Simulation summary

We ran r2SCAN on Ta4Ru5Rh [C2/m] and found that its net moment is 0.0 μB per atom.